We ran DFT-r2SCAN on YRh3H in Pm-3m and found that its spread of SC gap Δ(k) over the FS, r2SCAN is 171 %, its intrinsic coherence length ξ0 from r²SCAN is 207 nm, its λL (clean limit) is 43 nm, its λ⟨ω²⟩ (r2SCAN) is 417 meV² and its ω_log (r2SCAN) is 21.8 meV.
When A15 Ta3Sn is calculated with DFT-r2SCAN, the spread of SC gap Δ(k) over the FS, r2SCAN is 21 %, the intrinsic coherence length ξ0 from r²SCAN is 4 nm, the intrinsic London penetration depth calculated with r²SCAN is 88 nm, the λ⟨ω²⟩ (r2SCAN) is 381 meV² and the ω_log (r2SCAN) is 10.6 meV.